At the optB88-vdW level, rhombohedral Sc2RuBiO6 in R3 (remark: another spin order may be lower) shows a net magnetisation of 1.0 μB per formula unit.